Calculated properties

formula; space group; case; functional; remark; adsorption energy of O by RPBE [eV]
LaPd3S4; Pm-3n; (211) surface, slab: large; RPBE; relaxed again to a volume 11% larger than its try's; 0.82
orthorhombic TbY₂Pd(010) surface; Pnma, #62; -; RPBE; -; -3.431
trigonal RuIr₂(0001) surface; P3̄m1, #164; -; RPBE; -; 1.14